{"formula": "orthorhombic CoAsS", "sg": "Pmn2₁", "xc": "CHGNet 0.3.0 (machine-learned potential)", "cell volume [Å³]": 89.05, "number of atoms in the cell": 6}
{"formula": "monoclinic ordered In₀.₇₅Ga₀.₂₅P₀.₅As₀.₅", "sg": "Cm", "xc": "WC", "unit-cell volume [Å³]": 412.9, "number of atoms in the cell": 16}
{"formula": "CuCrAsI", "sg": "R3m", "xc": "CHGNet 0.3.0 (machine-learned potential)", "unit-cell volume (hexagonal axes, 12 atoms) [Å³]": 295.1}
{"formula": "trigonal Au₃Ag₂Cu₂Al₂ intermetallic", "sg": "P3m1", "xc": "GGA-PBEsol", "unit cell volume (9 atoms) [Å³]": 137.9}
{"formula": "GaAlTe3", "sg": "Cmc21", "xc": "rVV10", "cell volume [Å³]": 607.9, "number of atoms in the cell": 20, "volume per atom [Å³]": 30.40}
{"formula": "orthorhombic MnPb₄ intermetallic", "sg": "Fmmm", "xc": "CHGNet 0.3.0 (machine-learned potential)", "remark": "not the ground state", "volume of the unit cell [Å³]": 620.8, "number of atoms in the cell": 20}
{"formula": "monoclinic tungsten hafnium oxide WHfO₄", "sg": "P2₁/c", "xc": "PET-MAD-S 1.6 (machine-learned potential)", "conventional cell volume (Z = 2) [Å³]": 143.0, "volume per atom [Å³]": 11.91}
{"formula": "trigonal ordered Hf₀.₄Zr₀.₆S₁.₄Se₀.₆", "sg": "P3m1", "xc": "rev-vdW-DF2", "cell volume V [Å³]": 345.7, "number of atoms in the cell": 15}
{"formula": "orthorhombic strontium copper zirconium sulfide Sr₂CuZrS₅", "sg": "Cmc2₁", "xc": "r²SCAN", "unit-cell volume (36 atoms) [Å³]": 804.6}
{"formula": "gallium arsenide GaAs", "xc": "r2SCAN+D4", "unit cell volume [Å³]": 179.8, "number of atoms in the cell": 8}
{"formula": "Ba3VMnO8", "sg": "R3m", "xc": "GGA-PBEsol", "volume of the unit cell (hexagonal axes, Z = 3) [Å³]": 605.8}
{"formula": "Y4InN5", "sg": "R-3m", "xc": "r2SCAN+rVV10", "cell volume V (hexagonal axes, 30 atoms) [Å³]": 423.6}
{"formula": "Sn4Hf3ZrS12", "sg": "Pm", "xc": "PET-OMAD-S (machine-learned potential)", "conventional cell volume (20 atoms) [Å³]": 458.8}
{"formula": "trigonal GaVCGe", "sg": "P3m1", "xc": "PET-OMat-S (machine-learned potential)", "cell volume V [Å³]": 62.61, "number of atoms in the cell": 4, "volume per atom [Å³]": 15.65}
{"formula": "monoclinic Nb₂PSbS₂", "sg": "Cm", "xc": "PET-OMAD-S (machine-learned potential)", "cell volume (12 atoms) [Å³]": 223.7}
{"formula": "GeSc2Te4", "sg": "I-4m2", "xc": "GGA-PBEsol", "cell volume V [Å³]": 391.5, "number of formula units Z": 2}
{"formula": "CaMgAsCl", "sg": "Pmm2", "xc": "GGA-PBE", "cell volume V (Z = 1) [Å³]": 99.19}
{"formula": "SnPbSi2P2As2", "sg": "Cm", "xc": "r²SCAN", "volume of the conventional unit cell (32 atoms) [Å³]": 637.9, "volume per atom [Å³]": 19.94}
{"formula": "tetragonal yttrium scandium aluminum oxide Y₂ScAlO", "sg": "P4/mmm", "xc": "r²SCAN", "unit-cell volume (Z = 1) [Å³]": 98.30}
{"formula": "TaNb2VC4", "sg": "P3m1", "xc": "PET-OMat-S (machine-learned potential)", "volume of the conventional unit cell (Z = 1) [Å³]": 99.96}
{"formula": "Sc2MnAl", "sg": "P4/mmm", "xc": "r²SCAN", "cell volume [Å³]": 77.48, "number of atoms in the cell": 4}
{"formula": "cubic YbNi₄Au intermetallic", "sg": "F-43m", "xc": "BEEF-vdW", "unit cell volume (Z = 4) [Å³]": 338.4}
{"formula": "AgCu2Sn", "sg": "F-43m", "xc": "GGA-PBE", "volume of the conventional unit cell [Å³]": 263.7, "number of formula units Z": 4}
{"formula": "orthorhombic TiTaNb₂Co₄ intermetallic", "sg": "Amm2", "xc": "r²SCAN", "cell volume [Å³]": 217.8, "number of atoms in the cell": 16}
{"formula": "hexagonal UIrSn intermetallic", "sg": "P-62m", "xc": "PET-OMat-S (machine-learned potential)", "unit-cell volume [Å³]": 190.9, "number of atoms in the cell": 9, "volume per atom [Å³]": 21.22}
{"formula": "monoclinic ordered Ba₀.₅Ca₀.₅AgAs", "sg": "C2/m", "xc": "GGA-PBEsol", "conventional cell volume (12 atoms) [Å³]": 286.9}
{"formula": "hexagonal BaPt intermetallic", "sg": "P6₃/mmc", "xc": "r2SCAN+rVV10", "unit cell volume (4 atoms) [Å³]": 119.5}
{"formula": "orthorhombic NbIrZn intermetallic", "sg": "Cmcm", "xc": "DFT-LDA", "unit cell volume [Å³]": 182.7, "number of atoms in the cell": 12}
{"formula": "orthorhombic LaZr₃ intermetallic", "sg": "Cmmm", "xc": "MACE-MPA-0 (machine-learned potential)", "unit cell volume (8 atoms) [Å³]": 204.3}
{"formula": "hexagonal terbium platinum phosphide TbPtP", "sg": "P-6m2", "xc": "GGA-PBEsol", "conventional cell volume [Å³]": 55.44, "number of atoms in the cell": 3}
{"formula": "Mg2Cu", "sg": "P4/mmm", "xc": "PET-OMat-S (machine-learned potential)", "cell volume V [Å³]": 60.02, "number of formula units Z": 1}
{"formula": "CaIr2GaSi", "sg": "P4/nmm", "xc": "r2SCAN+SOC", "unit cell volume (Z = 2) [Å³]": 172.1}